Computed values

Within DFT-PBEsol, Nb2Ta [#12] (remark: doubtful: it relaxed to a cell whose proportions differ from the given one's by over 8%) is found to have a cell volume (Z = 2) of 105.3 Å³ and a volume per atom of 17.55 Å³. Within DFT-r2SCAN, HfZr4TiN6 [#8] is found to have a cell volume (Z = 2) of 278.1 Å³. Within DFT-r2SCAN, CuAu-type copper indium diselenide is found to have a volume of the conventional unit cell (4 atoms) of 98.39 Å³. Within DFT-PBEsol, TiCo2Pt [P4/mmm] is found to have a unit cell volume (4 atoms) of 49.54 Å³. Within DFT-r2SCAN, nickel germanide [#221] is found to have a volume of the unit cell (2 atoms) of 25.31 Å³. Within HSE06+D3, krypton [#194] is found to have a conventional cell volume of 113.9 Å³ and a number of atoms in the cell of 2. Within r2SCAN+U, rhombohedral FeF3 [R-3c] is found to have a conventional cell volume (hexagonal axes) of 307.7 Å³, a number of atoms in the cell of 24 and a volume per atom of 12.82 Å³. Within DFT-r2SCAN, Sr2Pt4Sn3Si [#115] is found to have a volume of the unit cell (10 atoms) of 221.0 Å³ and a volume per atom of 22.10 Å³. Within DFT-PBEsol, HgCd2SeTe2 [#44] is found to have a unit cell volume (12 atoms) of 388.3 Å³. Within r2SCAN+rVV10, Cs2MoO2S2 [#15] is found to have a cell volume V (28 atoms) of 770.6 Å³. Within DFT-r2SCAN, SrZnSi [#194] is found to have a unit cell volume (Z = 2) of 143.0 Å³. Sn2Si7Ge [#8] was studied in DFT-PBEsol, where its conventional cell volume equals 456.0 Å³ and its number of formula units Z equals 2. Within DFT-PBE, TaV4SnC3 [#31] is found to have a unit cell volume (Z = 2) of 219.8 Å³. Within MACE-MPA-0 (machine-learned potential), Cd3PAs [#67] is found to have a cell volume V of 516.3 Å³, a number of formula units Z of 4 and a volume per atom of 25.81 Å³. TaVN2 [Cm] was studied in MACE-MPA-0 (machine-learned potential) (remark: doubtful: it relaxed to a cell whose proportions differ from the given one's by over 8%), where its volume of the conventional unit cell equals 183.7 Å³, its number of atoms in the cell equals 16 and its volume per atom equals 11.48 Å³. Within DFT-r2SCAN, V2Mn2Fe2GeSi4 [#72] is found to have a unit-cell volume of 540.8 Å³ and a number of atoms in the cell of 44. MgZn4O5 [#119] was studied in PBE0-1/3+SOC, where its volume of the conventional unit cell equals 235.6 Å³ and its number of formula units Z equals 2. NbNiC [P4/mmm] was studied in DFT-PBEsol, where its volume of the unit cell (9 atoms) equals 99.90 Å³ and its volume per atom equals 11.10 Å³. Within DFT-PBEsol, Heusler TiRu2Al is found to have a conventional cell volume (Z = 4) of 218.8 Å³. Within DFT-r2SCAN, BaAl2Te4 [#125] is found to have a volume of the conventional unit cell (14 atoms) of 504.6 Å³ and a volume per atom of 36.05 Å³. silicon tetrachloride [#217] was studied in HSE06+D3, where its volume of the unit cell equals 366.8 Å³ and its number of atoms in the cell equals 10. magnesium fluoride [#166] was studied in PBE+D3, where its unit cell volume (hexagonal axes, 9 atoms) equals 103.0 Å³. Within PET-OMat-S (machine-learned potential), Cs3SbAsBr9 [P3m1] is found to have a unit cell volume (Z = 1) of 552.9 Å³ and a volume per atom of 39.49 Å³. MoVS4 [#10] was studied in rVV10, where its cell volume V equals 107.9 Å³, its number of atoms in the cell equals 6 and its volume per atom equals 17.98 Å³. Within DFT-r2SCAN, Hf2Co3Sn2 [R3m] is found to have a volume of the unit cell (hexagonal axes, 21 atoms) of 346.9 Å³. Within DFT-r2SCAN, Ir5Ga6 [Immm] is found to have a unit cell volume (22 atoms) of 321.0 Å³ and a volume per atom of 14.59 Å³. Within HSEsol, potassium tin tribromide [#62] is found to have a cell volume (20 atoms) of 634.6 Å³ and a volume per atom of 31.73 Å³. Within BEEF-vdW, Ti3MoRu2 [#65] is found to have a unit cell volume (Z = 2) of 180.6 Å³ and a volume per atom of 15.05 Å³. Within DFT-r2SCAN, Mg6Ga2N [#225] is found to have a volume of the conventional unit cell of 630.9 Å³ and a number of formula units Z of 4. In3Al2F9 [#176] was studied in r2SCAN+rVV10, where its unit cell volume (28 atoms) equals 554.7 Å³. MnTa3O5 [#2] was studied in r2SCAN+U, where its unit-cell volume (18 atoms) equals 222.7 Å³. Within vdW-DF2, C14 HfMn2 [#194] is found to have a volume of the conventional unit cell (Z = 4) of 178.2 Å³.